Computed values

Within r2SCAN with spin–orbit coupling, triclinic C12H18BBrN3P in P-1 is found to have a r2SCAN gap with SOC of 3.56 eV.
Within r2SCAN with spin–orbit coupling, triclinic C12H12N2O2S2 in P-1 is found to have a r2SCAN gap with SOC of 3.41 eV.
Within r2SCAN with spin–orbit coupling, K2TlCdF5 in Immm is found to have a r2SCAN gap with SOC of 4.49 eV.
monoclinic Ca3Si2As4 in C2/c was studied in r2SCAN with spin–orbit coupling, where its r2SCAN gap with SOC equals 1.11 eV.